DFT results

HSE06 hybrid DFT predicts that Mo2Ag2Cu in I4mm has a unit cell volume of 152.5 Å³ and a number of atoms in the cell of 10.

r2SCAN+rVV10 predicts that PbHfS3 in Pnma has a volume of the conventional unit cell of 469.2 Å³ and a number of formula units Z of 4.